First-principles data

Q: What does r²SCAN give for AlVO4 (C2221)?
A: The strongest infrared line is 912 cm-1, the strongest infrared line's intensity is 1891 km/mol, the total infrared intensity is 6839 km/mol and the highest polar longitudinal frequency is 1084 cm-1.

Q: What does r²SCAN+rVV10 and HSE06 give for MnNa6Se4 (P6_3mc)?
A: The strongest infrared line is 137 cm-1, the strongest infrared line's intensity is 354 km/mol, the total infrared intensity is 1562 km/mol and the highest polar longitudinal frequency is 257 cm-1.

Task: estimate the r²SCAN+rVV10 and r²SCAN result for BiCa2Ba2SbSe (I4mm).
Answer: strongest infrared line 71 cm-1, strongest infrared line's intensity 622 km/mol, total infrared intensity 1920 km/mol and highest polar longitudinal frequency 349 cm-1

Q: What does r²SCAN give for UCsO3Cl (P2_1/m)?
A: The strongest infrared line is 365 cm-1, the strongest infrared line's intensity is 1254 km/mol, the total infrared intensity is 3557 km/mol and the highest polar longitudinal frequency is 908 cm-1.

Q: What does r²SCAN give for ZrO2 (zirconia) (Pnma)?
A: The strongest infrared line is 365 cm-1, the strongest infrared line's intensity is 895 km/mol, the total infrared intensity is 3421 km/mol and the highest polar longitudinal frequency is 736 cm-1.
In the lab, ZrO2 (fluorite, Fm-3m) shows a zone-centre LO phonon of 680 cm⁻¹.

Q: What does r²SCAN give for Mg6CdZnO8 (P4/mmm)?
A: The strongest infrared line is 304 cm-1, the strongest infrared line's intensity is 2543 km/mol, the total infrared intensity is 9883 km/mol and the highest polar longitudinal frequency is 708 cm-1.

Task: estimate the r²SCAN and HSE06 result for RuGaSr4O8 (Cmmm).
Answer: strongest infrared line 638 cm-1, strongest infrared line's intensity 1685 km/mol, total infrared intensity 13351 km/mol and highest polar longitudinal frequency 750 cm-1

Q: What does r²SCAN+rVV10 and HSE06 give for C5H4MnN2O5 (P2_1)?
A: The strongest infrared line is 3245 cm-1, the strongest infrared line's intensity is 1801 km/mol, the total infrared intensity is 12178 km/mol and the highest polar longitudinal frequency is 3509 cm-1.

Task: estimate the r²SCAN+rVV10 and PBEsol+U result for BaZnMnTe3 (Cmcm).
Answer: strongest infrared line 103 cm-1, strongest infrared line's intensity 330 km/mol, total infrared intensity 1151 km/mol and highest polar longitudinal frequency 197 cm-1

Q: What does r²SCAN+U and HSE06 give for Co2SiO4 (cobalt orthosilicate) (Pnma)?
A: The strongest infrared line is 866 cm-1, the strongest infrared line's intensity is 742 km/mol, the total infrared intensity is 4183 km/mol and the highest polar longitudinal frequency is 1034 cm-1.

Q: What does r²SCAN give for Zr3InF15 (R-3c)?
A: The strongest infrared line is 231 cm-1, the strongest infrared line's intensity is 2031 km/mol, the total infrared intensity is 8602 km/mol and the highest polar longitudinal frequency is 632 cm-1.

Task: estimate the PBEsol+U result for WCoBa2O6 (Fm-3m).
Answer: strongest infrared line 299 cm-1, strongest infrared line's intensity 4232 km/mol, total infrared intensity 10695 km/mol and highest polar longitudinal frequency 699 cm-1